Crystal & Symmetry & Method & Remark & Result \\
\hline
GaAl2Te3 & C2/m & r2SCAN+rVV10 & - & cell volume 748.3 Å³; number of formula units Z 4; volume per atom 31.18 Å³ \\
orthorhombic chromium monoboride & - & optB86b-vdW & - & cell volume (8 atoms) 66.24 Å³ \\
Ba2Zn3In4Ge & P-4m2 & r²SCAN & - & cell volume 257.6 Å³; number of formula units Z 1; volume per atom 25.76 Å³ \\
dhcp aluminum & P63/mmc & GGA-PBE & - & cell volume 66.16 Å³; number of atoms in the cell 4 \\
terbium orthoferrite & Pnma & GGA-PBE & - & cell volume (20 atoms) 230.4 Å³ \\
Heusler YCu2In & Fm-3m & GGA-PBEsol & - & cell volume (16 atoms) 279.7 Å³ \\
Hf2CoIn & P4/mmm & GGA-PBEsol & - & cell volume (4 atoms) 72.24 Å³ \\
Fe4TiSi3 & P4/mmm & SevenNet-0 (machine-learned potential) & - & cell volume 88.48 Å³; number of formula units Z 1; volume per atom 11.06 Å³ \\
Ba6AlPbSb & P-6 & PET-OMat-S (machine-learned potential) & - & cell volume 403.8 Å³; number of formula units Z 1 \\
RbSr2TaO5 & Immm & HSE & - & cell volume 289.1 Å³; number of atoms in the cell 18; volume per atom 16.06 Å³ \\
AgMnAsS3 & Cc & MACE-MPA-0 (machine-learned potential) & not the ground state & cell volume 535.4 Å³; number of formula units Z 4; volume per atom 22.31 Å³ \\
K2Al2Se3S & Pm & GGA-PBEsol & - & cell volume 251.3 Å³; number of formula units Z 1 \\
SrAu4P2 & R-3m & HISS & - & cell volume (hexagonal axes) 416.1 Å³; number of formula units Z 3; volume per atom 19.82 Å³ \\
4H hexagonal elemental silver & - & GGA-PBEsol & - & cell volume (4 atoms) 67.29 Å³; volume per atom 16.82 Å³ \\
Cd4SeSPo2 & Aem2 & GGA-PBEsol & - & cell volume (32 atoms) 1003 Å³ \\
kotulskite (PdTe) & P63/mmc & r2SCAN+rVV10 & - & cell volume (Z = 2) 86.11 Å³ \\
Cs2La2CeO6 & C2/m & r²SCAN & - & cell volume 492.1 Å³; number of atoms in the cell 22 \\
orthorhombic perovskite potassium niobium oxide & - & r²SCAN & - & cell volume (Z = 2) 130.1 Å³ \\
Mg3P2 & Pn-3m & r²SCAN & - & cell volume 214.0 Å³; number of formula units Z 2 \\
WIrNi4 & F-43m & r²SCAN & - & cell volume (24 atoms) 279.5 Å³ \\
CSi3 & P3m1 & DFT-LDA & - & cell volume (4 atoms) 56.59 Å³ \\
Y2AsTe & R-3m & optB88-vdW & - & cell volume (hexagonal axes, 12 atoms) 322.9 Å³ \\
Hf2MnIr2NiAl2 & P-4m2 & HSE & - & cell volume (8 atoms) 118.0 Å³ \\
cubic perovskite cesium calcium chloride & - & GGA-PBE & - & cell volume 163.3 Å³; number of atoms in the cell 5 \\
IrCuAs4 & P2/m & r2SCAN+rVV10 & - & cell volume (6 atoms) 106.9 Å³ \\
SnGeSi10 & Cm & GFN1-xTB (tight binding) & - & cell volume (24 atoms) 548.3 Å³; volume per atom 22.85 Å³ \\
Y4PdNi & C2/c & r2SCAN+rVV10 & - & cell volume (Z = 4) 604.5 Å³; volume per atom 25.19 Å³ \\
RbKNaAs & F-43m & r²SCAN & - & cell volume 478.0 Å³; number of formula units Z 4 \\
LaNiPdAs2 & F222 & HISS+SOC & - & cell volume 360.9 Å³; number of formula units Z 4; volume per atom 18.05 Å³ \\
Ni2GeSi & P21 & GGA-PBE & - & cell volume 99.56 Å³; number of formula units Z 2; volume per atom 12.45 Å³ \\
NaTaN2 & R-3m & r2SCAN+rVV10 & - & cell volume (hexagonal axes) 141.2 Å³; number of formula units Z 3; volume per atom 11.77 Å³ \\
Ti4CN3 & P-3m1 & MACE-MPA-0 (machine-learned potential) & - & cell volume (8 atoms) 79.36 Å³ \\